DFT results

r2SCAN shifted to the HSE06 gap gives monoclinic Na3PaS4 [P2/c] a refractive index at 589 nm in a direction 3° from the a axis of 2.28, a refractive index along the b axis at 589 nm of 2.39 and a n(589 nm) nearly ⊥ ab of 2.44.

r2SCAN gives tetragonal Ca3Ta2O8 [I4_1/a] a dν/dP of the highest-wavenumber mode of 5.3 cm-1/GPa, a mode Grüneisen parameter γ(ω_max) of 0.81, a minimum mode Grüneisen parameter for frequencies at or above 50 cm-1 of -0.9 and a K_0 of 130 GPa.

r2SCAN+rVV10 gives a-Ta20.4Al8.5Zr2.5O68.7 (remark: a learned potential made the glass) a density d of 6.39 g/cm³.

r2SCAN predicts that Heusler GdAu2In has a volume-specific absorption cross-section σ_abs/V of a small sphere in H₂O (400–700 nm) of 28 μm²/μm³ and a volume-specific absorption cross-section σ_abs/V of a small sphere in H₂O (700–1350 nm) of 3.1 μm²/μm³.

r2SCAN+rVV10 gives bcc niobium (110)/tetragonal bismuth oxyselenide (101) (remark: this method failed a lab check: work of separation) a work of separation (WoS) of 3.30 J m⁻².

r2SCAN predicts that Sr8Sn2Ge [C2/m] has a magnetic moment per atom of 0.35 μB/atom.

r2SCAN gives orthorhombic CaMg2Ga10 [Fmmm] a Ca-site V_zz of 1.46 ×10²¹ V/m², a Ca-site field-gradient asymmetry parameter of 0.49, a Ca NQCC (absolute value) of 1.44 MHz, a highest Ca NQR frequency of 0.301 MHz, a Mg-site V_zz of 0.25 ×10²¹ V/m² and a Mg-site field-gradient asymmetry parameter of 0.52.

r2SCAN predicts that cubic In4GeS4 [Pa-3] has a κ_ph,a (300 K, r2SCAN BTE) of 4.22 W/(m·K), a lattice thermal cond. κ_latt ∥ b (T = 300 K, r2SCAN, Boltzmann eq.) of 4.22 W/(m·K), a lattice thermal conductivity κ_L in the c direction at 300 K from the phonon BTE with the r2SCAN functional of 4.22 W/(m·K), a thermal-conductivity-weighted median phonon mean free path at 300 K from r2SCAN BTE calculations of 275.9 nm, a mean κ_lat at 300 K with no phonon–isotope scattering (r2SCAN phonon BTE) of 4.23 W/(m·K) and a Γ_4ph/Γ_total of heat-carrying phonons at 300 K (r2SCAN, BTE) of 5.7 %.

r2SCAN shifted to the HSE06 gap with spin–orbit coupling predicts that HgZnTe2 [Pna21] has a calculated absorption threshold measured from the band-gap energy of 0.00 eV, a threshold energy for direct absorption of 10 per micrometer of 2.32 eV, an α_dir(589 nm) of 6.3 per μm and a η_max of an ideal 0.5 μm thick solar cell (direct transitions only) of 24.4 %.

r2SCAN gives crystalline Ta3Lu in contact with a-ZrO2 (remark: a learned potential made the glass) a work function Φ of the detached electrode of 4.000 eV and an unrelaxed interfacial separation energy per unit area of 4.277 J m⁻².

r2SCAN gives monoclinic MgZn2SeTeS [Cm] a lowest zone-centre optic mode frequency (negative when imaginary) of 44.12 cm^-1.

r2SCAN predicts that monoclinic Zr8Cu15 [P2_1] (no spin) has a ρ_calc of 7.82 g/cm³, a cohesive energy of 4.62 eV atom⁻¹ and a D(E_F) of 0.627 per eV per atom.

r2SCAN+U gives the (010) surface of ZnCoP2O7 [P21/c] (ending in Zn over Co, from the bulk band edges) a conduction band minimum below the vacuum level of 2.99 eV.

r2SCAN with HSE06 band edges gives a Li substitutional on Mg in tetragonal ordered Mg0.5Hg0.5SiP2 [I-4] a no. of unpaired e⁻ (charge 0) of 1 and a no. of unpaired e⁻ (charge -1) of 0.00.

r2SCAN+rVV10 predicts that monoclinic MnTeSe4 [C2/m] has a Mn-site V_zz of 0.83 ×10²¹ V/m², a Mn-site field-gradient asymmetry parameter of 0.48, a Mn NQCC (absolute value) of 6.64 MHz, a highest Mn NQR frequency of 1.91 MHz, a Te-site V_zz of 6.13 ×10²¹ V/m² and a Te-site field-gradient asymmetry parameter of 0.25.

r2SCAN gives orthorhombic LaY2Ni [Pnma] a saturation magnetisation μ_0M_s of 0.099 T and a spin polarization of the density of states at the Fermi level of 44 %.

r2SCAN predicts that orthorhombic La2Ni3Ge5 [Ibam] has an incompressibility of 110 GPa.

SevenNet-0 (machine-learned potential) predicts that Cs2LuScS4 [R-3m] has an incompressibility of 43 GPa.

r2SCAN gives monoclinic Al7BN8 [Cm] (at 300 K) a median mean free path of heat carriers of 130 nm, a median speed of heat-carrying phonons of 6.2 km s⁻¹ and a median lifetime of heat-carrying phonons of 17 ps.

PET-OMAD-S (machine-learned potential) predicts that orthorhombic CaSnTi2O6 [Amm2] has an average volume per atom of 12.5 Å^3/atom.

r2SCAN+U shifted to the HSE06 gap gives InVBr2F [P4/mmm] a calculated absorption threshold measured from the band-gap energy of 0.65 eV, a threshold energy for direct absorption of 10 per micrometer of 3.35 eV, an α_dir(589 nm) of 0.066 per μm and a η_max of an ideal 0.5 μm thick solar cell (direct transitions only) of 11.3 %.

QSGW with the vertex gives AgCd2InSe4 [I-42m] a QP energy gap at the vertex-corrected QSGW level of 1.58 eV and an E_g^dir (QSGW + vertex) of 1.58 eV.

r2SCAN+rVV10 predicts that triclinic BaYMnSe4 [P-1] has a calculated E_gap of 0.69 eV.

r2SCAN predicts that the (10-10) facet of hexagonal In3P2As [P6_3mc] (3.6 Å film) has a calculated E_g^dir of 1.901 eV.